Computed values

When cesium gold phosphide (Cs3Au3P2) (R-3m, #166) is calculated with r2SCAN+rVV10, the unit cell volume (hexagonal axes, Z = 3) is 749.0 Å³.